Formula, Space group, Theory, Bulk modulus B_0 [GPa]
Y4GeAsTe2, "P2/m, monoclinic", r2SCAN+rVV10, 71